DFT results

Formula	Space group	System	Method	Direction-averaged lattice thermal conductivity κ_L at 300 K from dispersion-corrected r2SCAN [W m-1 K-1]	Lattice thermal conductivity along the least conductive direction at 300 K (BTE, r2SCAN) [W m-1 K-1]	Lattice thermal conductivity anisotropy ratio κ_max/κ_min at 300 K (BTE, r2SCAN)	Mean fractional phonon linewidth at T = 300 K from r²SCAN Boltzmann transport calculations [%]	Relative coherence contribution to the lattice thermal conductivity at 300 K (BTE, r2SCAN) [%]
AlGe₂Si₂As	P3m1, No. 156	temperature: 300	Boltzmann equation in r²SCAN+rVV10	92.5	82.77	1.18	0.19	0.19